First-principles data

GGA-PBEsol gives MnFeNiGa (F-43m) a second-order elastic constant C12 of 183.2 GPa, a second-order elastic constant C44 of 148.1 GPa, a maximum atom-resolved spin moment of 2.722 Bohr magnetons, a ν (Hill average) of 0.317, an aggregate compressional wave velocity VP of 6.109 km s⁻¹ and an isotropic aggregate VS of 3.164 km s⁻¹.